Calculated properties

Calculations on the junction between β-Al0.25In0.5Ga1.25O3 and β-Ga2O3, strained to β-Al0.5In0.25Ga1.25O3 (−201) with a dielectric-dependent hybrid + spin-orbit coupling yield a conduction band offset (β-Ga2O3 relative to β-Al0.25In0.5Ga1.25O3) of -0.004 eV, a calculated band gap Eg of β-Al0.25In0.5Ga1.25O3 of 4.653 eV and a calculated band gap Eg of β-Ga2O3 of 4.977 eV.
With HSE06 + spin-orbit coupling, we obtain for the junction between CdSeTe (Te fraction 0.5625) and CdTe, strained to Cd0.9375Mg0.0625Te (001) a conduction band offset (CdTe relative to CdSe0.4375Te0.5625) of 0.341 eV, a valence band offset (CdSe0.4375Te0.5625 relative to CdTe) of -0.137 eV, a calculated band gap Eg of CdSe0.4375Te0.5625 of 1.06 eV and a calculated band gap Eg of CdTe of 1.27 eV.
With a dielectric-dependent hybrid + spin-orbit coupling, we obtain for β-In0.25Ga1.75O3/β-Al0.25Ga1.75O3 on β-Ga2O3(−201) a conduction band offset (β-Al0.25Ga1.75O3 relative to β-In0.25Ga1.75O3) of 0.208 eV, a calculated band gap Eg of β-In0.25Ga1.75O3 of 4.871 eV and a calculated band gap Eg of β-Al0.25Ga1.75O3 of 5.247 eV.
With a dielectric-dependent hybrid + spin-orbit coupling, we obtain for K0.5Na0.5SbO3/PbTiO3 on GdScO3(001) (remark: this method failed a lab check: barrier for electrons) a conduction band offset (PbTiO3 relative to K0.5Na0.5SbO3) of 1.89 eV.
With HSE06 + spin-orbit coupling, we obtain for the junction between Si0.59375Ge0.3125Sn0.09375 and Ge, strained to Si0.25Ge0.75 (110) a conduction band offset (Ge relative to Si0.59375Ge0.3125Sn0.09375) of 0.189 eV, a valence band offset (Si0.59375Ge0.3125Sn0.09375 relative to Ge) of -0.404 eV, a calculated band gap Eg of Si0.59375Ge0.3125Sn0.09375 of 0.861 eV and a calculated band gap Eg of Ge of 0.646 eV.
Calculations on Si0.03125Ge0.96875/Si0.15625Ge0.84375 on Si(001) with HSE06 + spin-orbit coupling yield a conduction band offset (Si0.15625Ge0.84375 relative to Si0.03125Ge0.96875) of -0.0614 eV, a valence band offset (Si0.03125Ge0.96875 relative to Si0.15625Ge0.84375) of 0.131 eV, a calculated band gap Eg of Si0.03125Ge0.96875 of 0.483 eV and a calculated band gap Eg of Si0.15625Ge0.84375 of 0.552 eV.
With a dielectric-dependent hybrid + spin-orbit coupling, we obtain for BaZr0.75Sn0.25O3/BaSnO3 on BaSnO3(001) (remark: this method failed a lab check: barrier for electrons) a conduction band offset (BaSnO3 relative to BaZr0.75Sn0.25O3) of -2.702 eV.
Calculations on the junction between AlGaSb (Al fraction 0.875) and In0.125Al0.875As0.0625Sb0.9375, strained to GaSb (001) with HSE06 + spin-orbit coupling yield a conduction band offset (In0.125Al0.875As0.0625Sb0.9375 relative to Al0.875Ga0.125Sb) of 0.00841 eV, a valence band offset (Al0.875Ga0.125Sb relative to In0.125Al0.875As0.0625Sb0.9375) of -0.00617 eV, a calculated band gap Eg of Al0.875Ga0.125Sb of 1.39 eV and a calculated band gap Eg of In0.125Al0.875As0.0625Sb0.9375 of 1.40 eV.
With HSE06 + spin-orbit coupling, we obtain for the junction between InAlP (In fraction 0.6875) and AlGaAs (Al fraction 0.125), strained to In0.875Ga0.125P (001) a conduction band offset (Al0.125Ga0.875As relative to In0.6875Al0.3125P) of -0.374 eV, a valence band offset (In0.6875Al0.3125P relative to Al0.125Ga0.875As) of -0.600 eV, a calculated band gap Eg of In0.6875Al0.3125P of 1.954 eV and a calculated band gap Eg of Al0.125Ga0.875As of 0.980 eV.
With HSE06 + spin-orbit coupling, we obtain for Al0.3125Ga0.6875As0.875Sb0.125/Al0.75Ga0.25As on Al0.75Ga0.25As(001) a conduction band offset (Al0.75Ga0.25As relative to Al0.3125Ga0.6875As0.875Sb0.125) of 0.008 eV, a valence band offset (Al0.3125Ga0.6875As0.875Sb0.125 relative to Al0.75Ga0.25As) of 0.497 eV, a calculated band gap Eg of Al0.3125Ga0.6875As0.875Sb0.125 of 1.471 eV and a calculated band gap Eg of Al0.75Ga0.25As of 1.976 eV.
With a dielectric-dependent hybrid + spin-orbit coupling, we obtain for β-Al1.5In0.25Ga0.25O3/β-Al1.25Ga0.75O3 on β-Al1.25Ga0.75O3(010) a conduction band offset (β-Al1.25Ga0.75O3 relative to β-Al1.5In0.25Ga0.25O3) of 0.416 eV, a calculated band gap Eg of β-Al1.5In0.25Ga0.25O3 of 6.444 eV and a calculated band gap Eg of β-Al1.25Ga0.75O3 of 6.737 eV.
With a dielectric-dependent hybrid + spin-orbit coupling, we obtain for the junction between CaZrO3 and LaGa0.5Lu0.5O3, strained to LaInO3 (001) (remark: this method failed a lab check: barrier for electrons) a conduction band offset (LaGa0.5Lu0.5O3 relative to CaZrO3) of 1.242 eV.
Calculations on the junction between BiScO3 and LaScO3, strained to LaScO3 (001) with a dielectric-dependent hybrid + spin-orbit coupling (remark: this method failed a lab check: barrier for electrons) yield a conduction band offset (LaScO3 relative to BiScO3) of 1.83 eV.
With HSE06 + spin-orbit coupling, we obtain for InP/In0.8125Al0.1875As0.25P0.75 on InP(001) a conduction band offset (In0.8125Al0.1875As0.25P0.75 relative to InP) of 0.130 eV, a valence band offset (InP relative to In0.8125Al0.1875As0.25P0.75) of -0.050 eV, a calculated band gap Eg of InP of 1.384 eV and a calculated band gap Eg of In0.8125Al0.1875As0.25P0.75 of 1.464 eV.
With HSE06 + spin-orbit coupling, we obtain for the junction between In0.125Ga0.875As0.625Sb0.375 and AlAsSb (Sb fraction 0.875), strained to InP (001) a conduction band offset (AlAs0.125Sb0.875 relative to In0.125Ga0.875As0.625Sb0.375) of 0.532 eV, a valence band offset (In0.125Ga0.875As0.625Sb0.375 relative to AlAs0.125Sb0.875) of 0.0486 eV, a calculated band gap Eg of In0.125Ga0.875As0.625Sb0.375 of 0.596 eV and a calculated band gap Eg of AlAs0.125Sb0.875 of 1.18 eV.
With HSE06 + spin-orbit coupling, we obtain for the junction between InAs and InGaAs (In fraction 0.625), strained to InAs (001) a conduction band offset (In0.625Ga0.375As relative to InAs) of 0.0333 eV, a valence band offset (InAs relative to In0.625Ga0.375As) of -0.136 eV, a calculated band gap Eg of InAs of 0.300 eV and a calculated band gap Eg of In0.625Ga0.375As of 0.197 eV.
With a dielectric-dependent hybrid + spin-orbit coupling, we obtain for the junction between β-Al0.5In0.25Ga1.25O3 and β-(Al0.625Ga0.375)2O3, strained to β-Al0.25Ga1.75O3 (001) a conduction band offset (β-(Al0.625Ga0.375)2O3 relative to β-Al0.5In0.25Ga1.25O3) of 0.915 eV, a calculated band gap Eg of β-Al0.5In0.25Ga1.25O3 of 5.204 eV and a calculated band gap Eg of β-(Al0.625Ga0.375)2O3 of 6.407 eV.
Calculations on the junction between In0.0625Al0.875Ga0.0625N and AlGaN (Al fraction 0.3125), strained to AlN (0001) with HSE06 + spin-orbit coupling yield a conduction band offset (Al0.3125Ga0.6875N relative to In0.0625Al0.875Ga0.0625N) of -0.506 eV, a calculated band gap Eg of In0.0625Al0.875Ga0.0625N of 4.84 eV and a calculated band gap Eg of Al0.3125Ga0.6875N of 3.97 eV.
Calculations on AlAs0.75Sb0.25/Ge on ZnSe0.9375Te0.0625(110) with HSE06 + spin-orbit coupling (remark: this method failed a lab check: barrier for electrons) yield a conduction band offset (Ge relative to AlAs0.75Sb0.25) of 0.079 eV.
Calculations on the junction between AlAsSb (Sb fraction 0.6875) and InAsSb (Sb fraction 0.1875), strained to InAs (001) with HSE06 + spin-orbit coupling yield a conduction band offset (InAs0.8125Sb0.1875 relative to AlAs0.3125Sb0.6875) of -1.145 eV, a valence band offset (AlAs0.3125Sb0.6875 relative to InAs0.8125Sb0.1875) of -0.144 eV, a calculated band gap Eg of AlAs0.3125Sb0.6875 of 1.401 eV and a calculated band gap Eg of InAs0.8125Sb0.1875 of 0.112 eV.
With HSE06 + spin-orbit coupling, we obtain for Al0.375Ga0.625As0.375Sb0.625/Al0.9375Ga0.0625As0.8125Sb0.1875 on InP(001) a conduction band offset (Al0.9375Ga0.0625As0.8125Sb0.1875 relative to Al0.375Ga0.625As0.375Sb0.625) of -0.217 eV, a valence band offset (Al0.375Ga0.625As0.375Sb0.625 relative to Al0.9375Ga0.0625As0.8125Sb0.1875) of 0.594 eV, a calculated band gap Eg of Al0.375Ga0.625As0.375Sb0.625 of 1.163 eV and a calculated band gap Eg of Al0.9375Ga0.0625As0.8125Sb0.1875 of 1.539 eV.